Computed values

AgHgS in C2/m, no. 12 was studied in HSE06, where its net magnetic moment equals 0.00 μB per formula unit.